compound; space group; method; calculated electronic band gap [eV]; measured
lead iodide (PbI2); Pnnm; HSE06 hybrid DFT; 2.65; PbI2 (P-3m1): band gap = 2.4 eV (approximate)
SrHfB2O6; R-3; an optimally tuned hybrid with spin-orbit coupling; 8.59; -